First-principles data

PBEsol run on LuAl3 in P63/mmc finished: unit cell volume (Z = 2) = 145.2 Å³